First-principles data

With MEAM (force field), we obtain for Li7Mg in P-6m2 a unit cell volume of 165.0 Å³ and a number of atoms in the cell of 8.